First-principles data

Ag3InF7 (silver indium fluoride) (Cm) by HSE06 hybrid DFT -> calculated band-gap energy 0.47 eV
Y3VO6 (yttrium vanadium oxide) (Ibca) by HSE06 hybrid DFT -> calculated band-gap energy 2.92 eV
Cu(NH3)2(C2N3)2 (P21/c) by r²SCAN+rVV10 -> calculated band-gap energy 1.78 eV
Ti3NbGa2N2 (titanium niobium gallium nitride) (P3m1) by r2SCAN meta-GGA -> calculated band-gap energy 0.00 eV